DFT results

| Formula | Space group | Functional | Conventional cell volume (Z = 2) [Å³] | Volume per atom [Å³] |
|---|---|---|---|---|
| calcium ruthenium oxide (Ca₃RuO₅) | P4/mbm | r²SCAN | 232.6 | 12.92 |